Calculations on Sb2Se2S (No. 166) with r²SCAN+rVV10 yield a K/μ of 1.60, a speed of sound (longitudinal) of 3.48 km s⁻¹, a shear-wave speed cs of 2.03 km s⁻¹, a mean sound speed of 2.25 km s⁻¹, a Debye temperature of 226 K and a minimum phonon thermal conductivity of 0.48 W/(m·K). With HSE, we obtain for PbCdSe2 (P3m1) (at 8 GPa) a calculated band gap of 0.84 eV. Calculations on ScBiO3 (R-3) with GGA-PBEsol yield a formation energy from the elements of -2.37 eV atom⁻¹. Calculations on SnY4Te3 (No. 65) with r²SCAN+rVV10 yield an ε1 at 633 nm of 5.5 and an imaginary relative permittivity (2nk) at 633 nm of 8.2. With r²SCAN, we obtain for Rh5La2As2 (No. 123) a Rh–As nearest-neighbor distance of 2.37 Å, a La–Rh nearest-neighbor distance of 3.00 Å and a shortest Rh–Rh distance of 3.00 Å. With HSE06 + SOC, we obtain for ZrCuKSe3 (No. 63) an intrinsic a-axis conductivity normalised by the relaxation time τ at 600 K of 0.0023 ×10¹⁸ per Ω m s, an intrinsic a-axis conductivity normalised by the relaxation time τ at 900 K of 0.086 ×10¹⁸ per Ω m s, an intrinsic σ/τ along c at 600 K of 0.00055 ×10¹⁸ per Ω m s and an intrinsic σ/τ along c at 900 K of 0.021 ×10¹⁸ per Ω m s. With r²SCAN+rVV10, we obtain for LaKTe2 (No. 166) a principal component of the electric field gradient at the potassium site of -0.58 ×10²¹ V/m², a quadrupole asymmetry parameter for potassium of 0.00, a K NQCC (absolute value) of 0.849 MHz, a highest NQR transition frequency for K of 0.424 MHz, a principal component of the electric field gradient at the lanthanum site of 1.68 ×10²¹ V/m² and a quadrupole asymmetry parameter for lanthanum of 0.00. Calculations on Rh2LaGeP (No. 129) with r²SCAN yield a shear modulus μ of 58 GPa and a modulus of elasticity of 155 GPa. Calculations on K2MgCr2O8·2H2O (P-1) with r²SCAN yield a 1s-projected electron count per H site in the occupied bands of 0.3 and a H 1s-band center vs. VBM (occupied states) of -6.78 eV. Calculations on Ga4Rh5W (No. 123) with r²SCAN yield a ħω_p of 4.65 eV, a root-mean-square Fermi velocity of 5.46 ×10⁵ m/s, a ρ·λ of 14.7 ×10⁻¹⁶ Ω m², an ωp,min of 4.31 eV, a max. plasma freq. of 4.81 eV and a resistivity scaling figure of merit ρλ for the best axis of 14.0 ×10⁻¹⁶ Ω m². Calculations on Cu2HgO4 (I41/a) with r²SCAN + SOC (remark: The undoped crystal's own electrons and holes change the coefficient by 10 μV/K or more up to 10²⁰ per cm³ at 600 K and up to 10²¹ at 900 K, and the second set's often at heavier doping and lower temperature too. Those values, of which some even have their sign reversed, hang on the gap, and on giving electrons and holes the same relaxation time. r2SCAN usually makes a gap too narrow. HSE06 gives these bands a gap of 1.58 eV) yield an intrinsic thermopower at 300 K of -425 μV K⁻¹, an intrinsic thermopower at 600 K of -289 μV K⁻¹ and an intrinsic thermopower at 900 K of -228 μV K⁻¹. Calculations on C18H14F4N2O2 (No. 2) with HSE yield a calculated band gap of 3.84 eV. Calculations on Zn4RhBa (No. 51) with r²SCAN yield a R at λ = 450 nm of 51 %, a R at λ = 550 nm of 51 %, a R at λ = 633 nm of 60 % and a R at λ = 650 nm of 61 %. With r²SCAN, we obtain for V2NbAs3 (No. 26) a magnetic ordering temperature in the mean-field approximation of 819 K, a TCW of -826 K, a magnon bandwidth of 291 meV and a highest magnon speed of 100 km s⁻¹. With r²SCAN+rVV10, we obtain for tin-119 Mössbauer spectra of Bi3SnIn2 (No. 11) a δIS (Sn, rel. to CaSnO3 or SnO2) of 2.57 mm/s, a Sn Mössbauer ΔEQ of -0.77 mm/s, a principal component of the electric field gradient at the tin site of 8.57 ×10²¹ V/m² and a quadrupole asymmetry parameter for tin of 0.74. Calculations on Fe4YSi2 (No. 58) with r²SCAN yield an average volume per atom of 14.2 Å^3/atom. With rev-vdW-DF2, we obtain for Nb2TaP3 (No. 44) (remark: doubtful: it includes the strain energy of another functional's geometry) a formation energy from the elements of -1.02 eV atom⁻¹. Calculations on HfTiRu2 (P4/mmm) with r²SCAN yield a calculated band gap of 0.00 eV. With r²SCAN, we obtain for CoSc (No. 221) an interband contribution to ε2 at 3 eV of 18 and an interband contribution to ε2 at 5 eV of 11. With r²SCAN, we obtain for PtLaAs (No. 194) a small-sphere absorption in water over the 400–700 nm range of 12 μm²/μm³ and a small-sphere absorption in water over the 700–1350 nm range of 5.3 μm²/μm³. Calculations on Na2Er2O7B2 (No. 14) (at 300 K) with r²SCAN yield a wavenumber below which modes carry 50% of the heat in a polycrystal with 100 nm grains of 53 cm^-1 and a wavenumber below which modes carry 90% of the heat in a polycrystal with 100 nm grains of 201 cm^-1. Calculations on CuPd2Y2 (No. 71) with r²SCAN yield a R at λ = 450 nm of 46 %, a R at λ = 550 nm of 50 %, a R at λ = 633 nm of 53 % and a R at λ = 650 nm of 54 %. With r²SCAN, we obtain for ZnPt4La (No. 187) (remark: metallic, and in good metals electrons carry most of the heat) a K/μ of 3.35, a speed of sound (longitudinal) of 4.04 km s⁻¹, a shear-wave speed cs of 1.87 km s⁻¹, a mean sound speed of 2.10 km s⁻¹, a Debye temperature of 237 K and a minimum phonon thermal conductivity of 0.62 W/(m·K). With r²SCAN+rVV10, we obtain for AuRb2SbS4 (No. 57) an average Bader volume of Rb of 28.6 Å^3, an average Bader volume of Au of 31.4 Å^3, an average Bader volume of Sb of 18.5 Å^3 and an average Bader volume of S of 33.3 Å^3.